Computed values

r²SCAN gives tetragonal Cs2AmF8 [I4/mmm] a calculated band gap of 1.32 eV.
PBEsol predicts that triclinic GaB4As3PSb [P1] (ε_biax = -1% in the (100) plane) has a volume of 15.3 Å³/atom.
r2SCAN with HSE06 band edges predicts that the VSb2–Si(001) interface (remark: this method failed its lab check) has an electron injection barrier of 0.54 eV and a hole injection barrier of 0.58 eV.
PBEsol predicts that orthorhombic Zr2S [Pnnm] has a room-temperature resistivity of 120.0 uOhm cm.
r²SCAN predicts that Ta3V8Au [P3m1] has an average Bader charge of Ta of 0.36 e, an average Bader charge of V of 0.06 e and an average Bader charge of Au of -1.55 e.
PBEsol predicts that orthorhombic MgCd2ZnO4 [Amm2] has a frequency of the lowest Γ-point optical mode (negative values denote imaginary frequencies) of 53.53 1/cm, an orientation-averaged phonon thermal conductivity at 300 K of 14.59 W/(m K) and an isotropic average of the lattice thermal conductivity tensor at 300 K in the absence of isotopic disorder of 15.30 W/(m K).
HSE06 gives orthorhombic Cs3CdI5 [Pnma] a calculated direct gap E_g^dir of 3.90 eV, a calculated E_g (with SOC) of 3.63 eV and a calculated smallest direct gap including spin–orbit coupling (SOC) of 3.63 eV.
HSE06 predicts that the Zn(Y) defect in cubic Y2O3 [Ia-3] has a metastable double acceptor level (−1/−2) above E_v of 5.55 eV and a metastable double acceptor level (−1/−2) below E_c of 0.11 eV.
r2SCAN+rVV10 predicts that triclinic KScGe2Cl8 [P-1] has a size of the Sc NMR quadrupolar coupling C_Q of 21.5 MHz, a highest pure quadrupole resonance frequency of scandium of 4.61 MHz, a V_zz(Ge) of -14.5 ×10²¹ V/m², a η of the EFG at Ge of 0.20, a size of the Ge NMR quadrupolar coupling C_Q of 68.7 MHz and a highest pure quadrupole resonance frequency of germanium of 11.4 MHz.
r²SCAN predicts that rhombohedral Na6SeO6 [R-3] has a minimum Se–O interatomic distance of 1.85 Å and a minimum Na–O interatomic distance of 2.24 Å.
LDA gives uvarovite garnet Ca3Cr2Si3O12 (remark: in its own antiferromagnetic order) a magnetic moment per atom of 0.00 μ_B/atom.
HSE06 predicts that a nearest-neighbor As(Ge)–N(O) pair in argutite (GeO2) (remark: As_Ge–N_O(+6) may not be converged; the host may rearrange around As_Ge–N_O(+6); shallow levels aren't counted) has a max. stable charge state of 6 e.
r²SCAN predicts that cubic Ti2MnPt [Fm-3m] has a ΔE_f of -0.54 eV atom⁻¹.
r2SCAN+rVV10 gives cubic Sr4Bi3 [I-43d] a ΔE for the lowest-energy site swap of two unlike atoms of 1.75 eV.
HSE06 + spin-orbit coupling gives electrons in the conduction band of cubic Sr4Al6O12S [I-43m] a 600 K Seebeck coefficient when doped to 1e+18 carriers per cubic centimeter of -476 uV/K, a 600 K Seebeck coefficient when doped to 1e+19 carriers per cubic centimeter of -281 uV/K and a 600 K Seebeck coefficient when doped to 1e+20 carriers per cubic centimeter of -111 uV/K.
r2SCAN shifted to the HSE06 gap predicts that triclinic CaCu2(P2O7)2 [P-1] has a refractive index n at 30° from [100] (λ = 589 nm) of 1.90, a n_b(589 nm) of 2.50 and an index of refraction at 589 nm for light polarized 33° from the c-axis of 2.65.
r²SCAN predicts that Zn2GeSiP4 [I-4] (at 600 K) has an a-axis lattice thermal conductivity of a single 100 nm grain of 5.1 W/(m K), a single-grain lattice thermal conductivity κ_l (b axis, 100 nm grain) of 5.1 W/(m K) and a κ_L ∥ c (within one 100 nm grain) of 4.7 W/(m K).
r²SCAN gives the HfSi–Si(111) interface, with interfacial As an interface energy of 0.83 J/m².
r²SCAN gives YPdP [P63/mmc] (+3% biaxial strain in the (0001) plane) a volume of 19.4 Å³/atom.
HSE06 predicts that tetragonal Zn4MnTe4Se [I-4] has an ε_∞ of 6.89, an optical refractive index of 2.63, a birefringence Δn of 0.001, a below-gap reflectance of 0.201 and an electronic polarizability of 43.4 Å³ per formula unit.
r²SCAN predicts that orthorhombic V2FePd6 [Fmmm] has a second-order elastic constant C11 of 225 GPa, a second-order elastic constant C12 of 133 GPa, a second-order elastic constant C13 of 157 GPa, a second-order elastic constant C22 of 264 GPa, a second-order elastic constant C23 of 130 GPa and a second-order elastic constant C33 of 224 GPa.
PBEsol+DMFT predicts that the Ti(Au) defect (next to 9 Au and 3 Sn) in zeta′-Au5Sn (1 out of 20) has a highest long-lived on-site d-electron moment in the paramagnetic (PM) phase of 0.533 μ_B and a largest instantaneous d-shell magnetic moment of 1.762 μ_B.
r2SCAN+rVV10 predicts that monoclinic Rb3Ce2ScS6 [C2/m] has an energy separation to the next valence band of the same spin of 0.00 eV and a ΔE to VB top of opposite spin of 2.01 eV.
PBEsol gives monoclinic TiSn3Sb5 [Pm] a mass density of 7.04 g/cm3 and a N(E_F) of 0.39 per eV per atom.
r²SCAN gives tetragonal K2ZnGeO4 [I-4] (using the K2CdGeO4 cell parameters) a frequency of the lowest Γ-point optical mode (negative values denote imaginary frequencies) of 70.49 1/cm, a one-third of the trace of the high-frequency dielectric tensor of 2.922, a n_avg (long-wavelength limit, mean over directions) of 1.709 and a double refraction (n_e − n_o) of -0.031.
HSE06 predicts that triclinic CuHg2GaSe3S [P1] (remark: doubtful: it includes the strain energy of another functional's geometry) has an energy measured from that of the Cm ordering with an unlike-pair fraction of 67% of -11.23 meV atom⁻¹.
r2SCAN+rVV10 predicts that NiSi(001) (Pnma) deposited on SrIn2O4(101) (Pnma), coincidence cell 4 has a shortest film–substrate distance of 1.65 Å and an interfacial dipole shift of 0.607 eV.
r2SCAN+rVV10 gives W2B(001) (I4/mcm) deposited on CaSnO3(010) (Pnma) (remark: this method failed a lab check: work of separation) an interfacial work of separation of 3.75 J/m².
HSE06 predicts that the H(C) defect in 4H-SiC [P63mc] (2a site at (0, 0, 0.19)) has a transition level (+3/+1) above E_v of 0.85 eV, a transition level (+3/+1) below E_c of 2.29 eV, an acceptor level (0/−1) above E_v of 2.63 eV and an acceptor level (0/−1) below E_c of 0.51 eV.
r²SCAN predicts that orthorhombic La4CoInSb [Cmcm] has a shear modulus of 25.7 GPa, a modulus of elasticity of 66.2 GPa, a Poisson's ratio of 0.29, a mass density of 6.38 g/cm3, an incompressibility K of 51.8 GPa and an elastic anisotropy index Aᵁ of 0.36.
r2SCAN shifted to the HSE06 gap predicts that monoclinic AgCrHfS4 [P2/m] has a calculated absorption onset energy minus bandgap of 0.12 eV, a direct optical absorption onset E_onset at 10 μm⁻¹ of 2.35 eV, an absorption coefficient at 589 nm from direct transitions of 2.7 per μm and an ideal solar cell efficiency η (thickness L = 0.5 μm, direct absorption) of 23.2 %.
r²SCAN predicts that a (11-20)-oriented hexagonal HfNbMn3Ge surface [P63mc] has a surface energy of 1.84 J/m².